Formula & Symmetry & Case & Method & Remark & Result \\
\hline
Na2SO3 & P-3 & neutral O vacancy, 36-atom cell, from the pure elements & DFT (LDA) & doubtful: it includes the strain energy of another functional's geometry & defect formation energy 4.3 eV \\
Sr$_2$IrCu & R3m & - & r2SCAN+rVV10 & - & field gradient Vzz (Cu) 2.45 ×10²¹ V/m²; field gradient's asymmetry (Cu) 0.00; quadrupole coupling size (Cu) 13.0 MHz; highest NQR line (Cu) 6.52 MHz \\
LiPdAlF$_6$ & P$\bar{3}$1c & for T = 600 K & DFT (r2SCAN) & - & frequency below which heat is carried in 100 nm grains (50%) 73 cm-1; frequency below which heat is carried in 100 nm grains (90%) 158 cm-1 \\
Ba$_2$Ta$_2$O$_7$ & Cmcm & - & DFT (r2SCAN) & - & volume 15 Å³/atom \\
Ni2Rh5Pt & I4/mmm & - & DFT (r2SCAN) & - & interband ε2 (0.5 eV) 137; interband ε2 (0.75 eV) 91; interband ε2 (1 eV) 66; interband ε2 (1.25 eV) 50; interband ε2 (1.5 eV) 45; interband ε2 (2 eV) 28 \\
Y$_2$O$_2$(O$_2$) & C2/m & - & r2SCAN+rVV10 & - & net moment 0.0 μB/atom \\
Y$_3$Si$_2$O$_6$Cl$_5$ & C2/m & - & DFT (r2SCAN) & - & electron mass (along b) 0.72 m_e; electron mass (at 2° from a) 5.2 m_e; electron mass (at 2° from the normal to the ab plane) 13 m_e \\
CoCr$_2$Se$_4$ & C2/m & -1.5% equibiaxial strain in (001) & PBEsol+DMFT & - & largest lasting moment of a d shell in the paramagnet 3.033 μB; largest instantaneous moment of a d shell 3.312 μB \\